First-principles data

According to r2SCAN meta-GGA, tetragonal ScPt5Sb (#123) (remark: metallic, and in good metals electrons carry most of the heat) has a bulk over shear modulus of 2.59, a longitudinal sound speed of 4.32 km/s, a transverse sound speed of 2.18 km/s, a mean sound speed of 2.44 km/s, a Debye temperature of 281 K and a minimum lattice thermal conductivity of 0.72 W/(m K).
At the r2SCAN meta-GGA level, triclinic Y2GeO4(CO3) (#2) shows a bulk over shear modulus of 2.35, a longitudinal sound speed of 6.57 km/s, a transverse sound speed of 3.43 km/s, a mean sound speed of 3.84 km/s, a Debye temperature of 500 K and a minimum lattice thermal conductivity of 1.4 W/(m K).
According to r2SCAN meta-GGA, Y2RhAl8 (P4/mmm) (remark: metallic, and in good metals electrons carry most of the heat) has a bulk over shear modulus of 1.29, a longitudinal sound speed of 6.83 km/s, a transverse sound speed of 4.21 km/s, a mean sound speed of 4.65 km/s, a Debye temperature of 524 K and a minimum lattice thermal conductivity of 1.2 W/(m K).
At the r2SCAN meta-GGA level, BaCa6O(PO4)4 (R-3m) shows a bulk over shear modulus of 1.94, a longitudinal sound speed of 6.88 km/s, a transverse sound speed of 3.80 km/s, a mean sound speed of 4.24 km/s, a Debye temperature of 537 K and a minimum lattice thermal conductivity of 1.5 W/(m K).
At the r2SCAN meta-GGA level, orthorhombic Ca2BN2H (#62) shows a bulk over shear modulus of 2.72, a longitudinal sound speed of 6.70 km/s, a transverse sound speed of 3.33 km/s, a mean sound speed of 3.74 km/s, a Debye temperature of 463 K and a minimum lattice thermal conductivity of 1.3 W/(m K).
At the r²SCAN+rVV10 level, monoclinic Rb2UO2S2 (#12) shows a bulk over shear modulus of 2.21, a longitudinal sound speed of 3.27 km/s, a transverse sound speed of 1.74 km/s, a mean sound speed of 1.94 km/s, a Debye temperature of 199 K and a minimum lattice thermal conductivity of 0.45 W/(m K).
According to r2SCAN meta-GGA, orthorhombic CaMn2PN (#63) has a bulk over shear modulus of 1.07, a longitudinal sound speed of 6.04 km/s, a transverse sound speed of 3.90 km/s, a mean sound speed of 4.28 km/s, a Debye temperature of 522 K and a minimum lattice thermal conductivity of 1.3 W/(m K).
At the r2SCAN meta-GGA level, Co6NiPt (C2/m) (remark: metallic, and in good metals electrons carry most of the heat) shows a bulk over shear modulus of 2.37, a longitudinal sound speed of 5.49 km/s, a transverse sound speed of 2.85 km/s, a mean sound speed of 3.19 km/s, a Debye temperature of 422 K and a minimum lattice thermal conductivity of 1.2 W/(m K).
According to r2SCAN meta-GGA, monoclinic BiCo2GaS6 (#11) has a bulk over shear modulus of 1.62, a longitudinal sound speed of 4.64 km/s, a transverse sound speed of 2.70 km/s, a mean sound speed of 2.99 km/s, a Debye temperature of 336 K and a minimum lattice thermal conductivity of 0.79 W/(m K).
At the r2SCAN meta-GGA level, tetragonal VNiRuGe (#119) (remark: metallic, and in good metals electrons carry most of the heat) shows a bulk over shear modulus of 3.40, a longitudinal sound speed of 5.90 km/s, a transverse sound speed of 2.71 km/s, a mean sound speed of 3.06 km/s, a Debye temperature of 390 K and a minimum lattice thermal conductivity of 1.2 W/(m K).
According to r2SCAN meta-GGA, monoclinic Ca2RhIrO6 (#12) (remark: metallic, and in good metals electrons carry most of the heat) has a bulk over shear modulus of 2.05, a longitudinal sound speed of 6.44 km/s, a transverse sound speed of 3.50 km/s, a mean sound speed of 3.90 km/s, a Debye temperature of 519 K and a minimum lattice thermal conductivity of 1.5 W/(m K).
According to r2SCAN meta-GGA, monoclinic Er2CoSi2 (#12) (remark: metallic, and in good metals electrons carry most of the heat) has a bulk over shear modulus of 1.43, a longitudinal sound speed of 5.03 km/s, a transverse sound speed of 3.03 km/s, a mean sound speed of 3.35 km/s, a Debye temperature of 379 K and a minimum lattice thermal conductivity of 0.89 W/(m K).
According to r²SCAN+rVV10, C12H18N4 (P21/c) has a bulk over shear modulus of 2.43, a longitudinal sound speed of 3.79 km/s, a transverse sound speed of 1.95 km/s, a mean sound speed of 2.19 km/s, a Debye temperature of 321 K and a minimum lattice thermal conductivity of 1.0 W/(m K).
At the r2SCAN meta-GGA level, orthorhombic LaPtGa (#62) (remark: metallic, and in good metals electrons carry most of the heat) shows a bulk over shear modulus of 3.86, a longitudinal sound speed of 3.61 km/s, a transverse sound speed of 1.59 km/s, a mean sound speed of 1.79 km/s, a Debye temperature of 191 K and a minimum lattice thermal conductivity of 0.49 W/(m K).
According to r2SCAN meta-GGA, monoclinic Pd6AgZn (#12) (remark: metallic, and in good metals electrons carry most of the heat) has a bulk over shear modulus of 3.52, a longitudinal sound speed of 4.50 km/s, a transverse sound speed of 2.04 km/s, a mean sound speed of 2.30 km/s, a Debye temperature of 278 K and a minimum lattice thermal conductivity of 0.79 W/(m K).
At the r2SCAN meta-GGA level, tetragonal Ca2Pt3AlSi4 (#115) (remark: metallic, and in good metals electrons carry most of the heat) shows a bulk over shear modulus of 2.87, a longitudinal sound speed of 4.93 km/s, a transverse sound speed of 2.40 km/s, a mean sound speed of 2.70 km/s, a Debye temperature of 310 K and a minimum lattice thermal conductivity of 0.80 W/(m K).
At the r2SCAN meta-GGA level, Ag2ZnIn (P4/mmm) (remark: metallic, and in good metals electrons carry most of the heat) shows a bulk over shear modulus of 4.45, a longitudinal sound speed of 3.39 km/s, a transverse sound speed of 1.41 km/s, a mean sound speed of 1.59 km/s, a Debye temperature of 182 K and a minimum lattice thermal conductivity of 0.51 W/(m K).
At the r2SCAN meta-GGA level, Mg2Si2As3P (C2) shows a bulk over shear modulus of 2.05, a longitudinal sound speed of 5.87 km/s, a transverse sound speed of 3.19 km/s, a mean sound speed of 3.56 km/s, a Debye temperature of 374 K and a minimum lattice thermal conductivity of 0.85 W/(m K).
At the r²SCAN+rVV10 level, KGaSe2 (C2/c) shows a bulk over shear modulus of 2.27, a longitudinal sound speed of 3.47 km/s, a transverse sound speed of 1.83 km/s, a mean sound speed of 2.05 km/s, a Debye temperature of 201 K and a minimum lattice thermal conductivity of 0.43 W/(m K).
According to r2SCAN meta-GGA, LaIr3Pd2 (P6/mmm) (remark: metallic, and in good metals electrons carry most of the heat) has a bulk over shear modulus of 2.54, a longitudinal sound speed of 4.67 km/s, a transverse sound speed of 2.37 km/s, a mean sound speed of 2.66 km/s, a Debye temperature of 303 K and a minimum lattice thermal conductivity of 0.77 W/(m K).
At the r2SCAN meta-GGA level, Sc6NiRu5 (Immm) (remark: metallic, and in good metals electrons carry most of the heat) shows a bulk over shear modulus of 2.38, a longitudinal sound speed of 5.64 km/s, a transverse sound speed of 2.93 km/s, a mean sound speed of 3.27 km/s, a Debye temperature of 386 K and a minimum lattice thermal conductivity of 1.0 W/(m K).
According to r²SCAN+rVV10, tetragonal Y5Bi4Sb (#87) (remark: metallic, and in good metals electrons carry most of the heat) has a bulk over shear modulus of 1.63, a longitudinal sound speed of 3.84 km/s, a transverse sound speed of 2.23 km/s, a mean sound speed of 2.48 km/s, a Debye temperature of 235 K and a minimum lattice thermal conductivity of 0.47 W/(m K).
According to r2SCAN meta-GGA, tetragonal SrScMgPt2 (#119) (remark: metallic, and in good metals electrons carry most of the heat) has a bulk over shear modulus of 2.72, a longitudinal sound speed of 3.88 km/s, a transverse sound speed of 1.93 km/s, a mean sound speed of 2.16 km/s, a Debye temperature of 228 K and a minimum lattice thermal conductivity of 0.54 W/(m K).
According to r2SCAN meta-GGA, tetragonal ScHf2Zn3 (#123) (remark: metallic, and in good metals electrons carry most of the heat) has a bulk over shear modulus of 2.20, a longitudinal sound speed of 4.34 km/s, a transverse sound speed of 2.31 km/s, a mean sound speed of 2.58 km/s, a Debye temperature of 294 K and a minimum lattice thermal conductivity of 0.73 W/(m K).